Computed values

Task: estimate the PBE+D3 result for Al₂NP (space group R3m).
Answer: volume of the conventional unit cell (hexagonal axes) 180.6 Å³ and number of atoms in the cell 12

Q: What does PET-MAD-S 1.6+D3(BJ) (machine-learned potential) give for BiSb₃Te₆ (space group R3m)?
A: The volume of the conventional unit cell (hexagonal axes, Z = 3) is 1001 Å³.

Q: What does PET-OMat-S (machine-learned potential) give for Pb₅Sn₃Se₈ (space group R3̄m)?
A: The volume of the conventional unit cell (hexagonal axes) is 1401 Å³ and the number of atoms in the cell is 48.

Task: estimate the PET-MAD-S 1.6 (machine-learned potential) result for Ag₃Al₄ (space group R3̄m).
Answer: volume of the conventional unit cell (hexagonal axes) 345.6 Å³ and number of formula units Z 3

Task: estimate the Stillinger-Weber (force field) result for Cd₂SeTe (space group Pmn2₁).
Answer: volume of the conventional unit cell 245.6 Å³ and number of formula units Z 2

Task: estimate the PET-OMat-S (machine-learned potential) result for Cd3HgS4 (space group P-43m).
Answer: volume of the conventional unit cell 210.8 Å³ and number of formula units Z 1

Q: What does PET-MAD-S 1.6 (machine-learned potential) give for Sn5SiGe2 (space group Cm)?
A: The volume of the conventional unit cell is 482.6 Å³ and the number of atoms in the cell is 16.

Task: estimate the PBEsol result for Sr2PdCuAs2 (space group P-6m2).
Answer: volume of the conventional unit cell 134.6 Å³ and number of formula units Z 1

Task: estimate the r²SCAN result for LaTiAg₆ (space group R3m).
Answer: volume of the conventional unit cell (hexagonal axes, 72 atoms) 1452 Å³ and volume per atom 20.17 Å³

Q: What does r²SCAN give for Cu₅AgO₂ (space group Cm)?
A: The volume of the conventional unit cell (16 atoms) is 188.0 Å³.

Task: estimate the r2SCAN+rVV10 result for orthorhombic CsSnBr₃ (space group Pnma).
Answer: volume of the conventional unit cell (Z = 4) 759.0 Å³ and volume per atom 37.95 Å³

Q: What does PBEsol give for Cr₃WTi₂C₆ (space group C2/m)?
A: The volume of the conventional unit cell is 218.2 Å³ and the number of formula units Z is 2.

Q: What does BEEF-vdW give for NaCl-type PuAs?
A: The volume of the conventional unit cell is 207.3 Å³ and the number of formula units Z is 4.

Q: What does PBEsol give for IrGe (space group P6₃/mmc)?
A: The volume of the conventional unit cell is 63.91 Å³ and the number of formula units Z is 2.

Task: estimate the r²SCAN result for SrTeV2O8 (space group C2/m).
Answer: volume of the conventional unit cell (Z = 2) 375.5 Å³

Q: What does vdW-DF2 give for Ba₂ScAsS₅O (space group I4mm)?
A: The volume of the conventional unit cell (Z = 2) is 503.0 Å³.

Q: What does PBEsol give for Co2NI (space group P-4m2)?
A: The volume of the conventional unit cell is 60.93 Å³, the number of formula units Z is 1 and the volume per atom is 15.23 Å³.

Task: estimate the r²SCAN result for V5Co4Ge4 (space group P-43m).
Answer: volume of the conventional unit cell (Z = 1) 174.1 Å³ and volume per atom 13.39 Å³

Q: What does r²SCAN give for BaPt3Al5 (space group Cmcm)?
A: The volume of the conventional unit cell (Z = 4) is 692.3 Å³ and the volume per atom is 19.23 Å³.

Task: estimate the PBEsol result for LaY₂BiTa₂O₁₂ (space group P2/c).
Answer: volume of the conventional unit cell 464.4 Å³ and number of formula units Z 2

Task: estimate the PBEsol result for TiCo (space group Pm3̄m).
Answer: volume of the conventional unit cell 25.43 Å³ and number of atoms in the cell 2

Q: What does TM give for Fe3Ge (space group Pm-3m)?
A: The volume of the conventional unit cell is 46.61 Å³, the number of formula units Z is 1 and the volume per atom is 11.65 Å³.

Task: estimate the HSE06 result for BeZn₂SeTe₂ (space group Imm2).
Answer: volume of the conventional unit cell (12 atoms) 295.1 Å³

Q: What does r²SCAN give for U₇Si₂P (space group Cm)?
A: The volume of the conventional unit cell (20 atoms) is 409.2 Å³.